First-principles data

Calculations on Cs3Ag2I in P4/mmm with r2SCAN meta-GGA yield an elastic stiffness coefficient c13 of 5.87 GPa, an elastic stiffness coefficient c33 of 16.08 GPa, an elastic stiffness coefficient c44 of 6.64 GPa, a Poisson's ratio ν_H in the Hill approximation of 0.232, a polycrystalline longitudinal sound velocity of 2.018 km s⁻¹ and a polycrystalline shear wave velocity of 1.192 km s⁻¹. Calculations on Ti2Pt in I4/mmm with DFT-LDA yield an elastic stiffness coefficient c13 of 146.8 GPa, an elastic stiffness coefficient c33 of 251.3 GPa, an elastic stiffness coefficient c44 of 106.4 GPa, a Poisson's ratio ν_H in the Hill approximation of 0.317, a polycrystalline longitudinal sound velocity of 5.250 km s⁻¹ and a polycrystalline shear wave velocity of 2.719 km s⁻¹. Calculations on Sc2PdAg in P4/mmm with HSE06 hybrid DFT yield an elastic stiffness coefficient c13 of 77.12 GPa, an elastic stiffness coefficient c33 of 126.2 GPa, an elastic stiffness coefficient c44 of 40.65 GPa, a Poisson's ratio ν_H in the Hill approximation of 0.332, a polycrystalline longitudinal sound velocity of 4.702 km s⁻¹ and a polycrystalline shear wave velocity of 2.357 km s⁻¹. Calculations on CaRuAl2 in No. 123 with HSE06 hybrid DFT yield an elastic stiffness coefficient c13 of 48.46 GPa, an elastic stiffness coefficient c33 of 132.5 GPa, an elastic stiffness coefficient c44 of 70.89 GPa, a Poisson's ratio ν_H in the Hill approximation of 0.197, a polycrystalline longitudinal sound velocity of 6.436 km s⁻¹ and a polycrystalline shear wave velocity of 3.955 km s⁻¹. With DFT (PBEsol), we obtain for Rb2KCu3As2 in R-3m an elastic stiffness coefficient c13 of 18.24 GPa, an elastic stiffness coefficient c33 of 48.45 GPa, an elastic stiffness coefficient c44 of 11.07 GPa, a median energy of optical excitations of 3.275 eV, a Poisson's ratio ν_H in the Hill approximation of 0.343 and a polycrystalline longitudinal sound velocity of 2.892 km s⁻¹. With DFT (PBEsol), we obtain for Hf3Co4Zn in No. 166 an elastic stiffness coefficient c13 of 118.0 GPa, an elastic stiffness coefficient c33 of 282.7 GPa, an elastic stiffness coefficient c44 of 57.93 GPa, a largest single-site spin moment (m_max) of 0.664 μ_B, a Poisson's ratio ν_H in the Hill approximation of 0.329 and a polycrystalline longitudinal sound velocity of 4.627 km s⁻¹. Calculations on TiPdAu in No. 107 with DFT (PBEsol) yield an elastic stiffness coefficient c13 of 139.9 GPa, an elastic stiffness coefficient c33 of 306.3 GPa, an elastic stiffness coefficient c44 of 79.31 GPa and a Poisson's ratio ν_H in the Hill approximation of 0.368. Calculations on lonsdaleite (C) in No. 194 with DFT (PBEsol) yield an elastic stiffness coefficient c13 of 18.91 GPa, an elastic stiffness coefficient c33 of 1337 GPa, an elastic stiffness coefficient c44 of 461.9 GPa, a Poisson's ratio ν_H in the Hill approximation of 0.076, a Vickers hardness predicted by an empirical model of 80.44 GPa and a polycrystalline longitudinal sound velocity of 18.12 km s⁻¹. Experimentally, C (diamond, Fd-3m) has a Poisson's ratio of 0.07 (298 K), a Vickers hardness of 10000 kgf/mm², or 98.067 GPa and a longitudinal speed of sound of 17.5 km/s. With DFT (PBEsol), we obtain for ordered LiMg0.5Zn0.5As in No. 115 an elastic stiffness coefficient c13 of 29.31 GPa, an elastic stiffness coefficient c33 of 103.0 GPa, an elastic stiffness coefficient c44 of 41.86 GPa, a Poisson's ratio ν_H in the Hill approximation of 0.203, a polycrystalline longitudinal sound velocity of 5.256 km s⁻¹ and a polycrystalline shear wave velocity of 3.209 km s⁻¹. Calculations on V2CrTi in No. 123 with DFT (PBEsol) yield an elastic stiffness coefficient c13 of 140.0 GPa, an elastic stiffness coefficient c33 of 270.6 GPa, an elastic stiffness coefficient c44 of 20.45 GPa, a Poisson's ratio ν_H in the Hill approximation of 0.407, a polycrystalline longitudinal sound velocity of 6.075 km s⁻¹ and a polycrystalline shear wave velocity of 2.411 km s⁻¹. Calculations on NaInS2 in No. 160 with DFT (PBEsol) yield an elastic stiffness coefficient c13 of 20.92 GPa, an elastic stiffness coefficient c33 of 94.36 GPa, an elastic stiffness coefficient c44 of 12.38 GPa, a Poisson's ratio ν_H in the Hill approximation of 0.303, a polycrystalline longitudinal sound velocity of 4.522 km s⁻¹ and a polycrystalline shear wave velocity of 2.402 km s⁻¹. With GAM, we obtain for SrCa2S3 in No. 164 an elastic stiffness coefficient c13 of 30.57 GPa, an elastic stiffness coefficient c33 of 96.89 GPa, an elastic stiffness coefficient c44 of 39.18 GPa, a Poisson's ratio ν_H in the Hill approximation of 0.220, a polycrystalline longitudinal sound velocity of 5.883 km s⁻¹ and a polycrystalline shear wave velocity of 3.524 km s⁻¹. Calculations on ordered ZnSn0.5Si0.5P2 in No. 82 with DFT (PBEsol) yield an elastic stiffness coefficient c13 of 61.45 GPa, an elastic stiffness coefficient c33 of 123.1 GPa, an elastic stiffness coefficient c44 of 60.50 GPa, a Poisson's ratio ν_H in the Hill approximation of 0.261, a polycrystalline longitudinal sound velocity of 5.933 km s⁻¹ and a polycrystalline shear wave velocity of 3.373 km s⁻¹. With r2SCAN meta-GGA, we obtain for Ti2ReIr2CoAl2 in No. 115 an elastic stiffness coefficient c13 of 163.8 GPa, an elastic stiffness coefficient c33 of 343.0 GPa, an elastic stiffness coefficient c44 of 131.9 GPa, a largest single-site spin moment (m_max) of 1.175 μ_B, a Poisson's ratio ν_H in the Hill approximation of 0.278 and a polycrystalline longitudinal sound velocity of 5.704 km s⁻¹. With DFT (PBEsol), we obtain for Sr2LaRh in No. 160 an elastic stiffness coefficient c13 of 10.61 GPa, an elastic stiffness coefficient c33 of 35.14 GPa, an elastic stiffness coefficient c44 of 6.41 GPa, a Poisson's ratio ν_H in the Hill approximation of 0.316, a polycrystalline longitudinal sound velocity of 2.689 km s⁻¹ and a polycrystalline shear wave velocity of 1.394 km s⁻¹. With DFT (PBEsol), we obtain for AuScS2 in R-3m an elastic stiffness coefficient c13 of 64.98 GPa, an elastic stiffness coefficient c33 of 267.6 GPa, an elastic stiffness coefficient c44 of 6.34 GPa and a Poisson's ratio ν_H in the Hill approximation of 0.384. Calculations on SrPb2Te3 in No. 164 (constrained to the SrSn2Te3 lattice) with rVV10+SOC yield an elastic stiffness coefficient c13 of 35.73 GPa, an elastic stiffness coefficient c33 of 61.15 GPa, an elastic stiffness coefficient c44 of 38.13 GPa, a Poisson's ratio ν_H in the Hill approximation of 0.280, a polycrystalline longitudinal sound velocity of 3.260 km s⁻¹ and a polycrystalline shear wave velocity of 1.801 km s⁻¹. With DFT (PBEsol), we obtain for Ni9CdIn2 in No. 164 an elastic stiffness coefficient c13 of 106.8 GPa, an elastic stiffness coefficient c33 of 316.8 GPa, an elastic stiffness coefficient c44 of 60.75 GPa, a largest single-site spin moment (m_max) of 0.342 μ_B, a Poisson's ratio ν_H in the Hill approximation of 0.324 and a polycrystalline longitudinal sound velocity of 5.296 km s⁻¹. Calculations on Fr5HF4 in No. 87 with DFT (PBEsol) yield an elastic stiffness coefficient c13 of 10.11 GPa, an elastic stiffness coefficient c33 of 40.76 GPa, an elastic stiffness coefficient c44 of 6.78 GPa, a Poisson's ratio ν_H in the Hill approximation of 0.299, a polycrystalline longitudinal sound velocity of 2.203 km s⁻¹ and a polycrystalline shear wave velocity of 1.179 km s⁻¹. Calculations on SrAgSb in P-6m2 with DFT (PBEsol) yield an elastic stiffness coefficient c13 of 15.94 GPa, an elastic stiffness coefficient c33 of 68.47 GPa, an elastic stiffness coefficient c44 of 18.05 GPa, a free-carrier plasma energy averaged over all directions of 1.986 eV, an ab-plane unscreened plasma frequency of 2.180 eV and a bare c-axis plasma frequency ω_p,c of 1.523 eV. With r2SCAN meta-GGA, we obtain for ScMn2Ga4 in No. 139 an elastic stiffness coefficient c13 of 20.93 GPa, an elastic stiffness coefficient c33 of 143.4 GPa, an elastic stiffness coefficient c44 of 40.76 GPa, a largest single-site spin moment (m_max) of 3.343 μ_B, a Poisson's ratio ν_H in the Hill approximation of 0.199 and a polycrystalline longitudinal sound velocity of 4.748 km s⁻¹.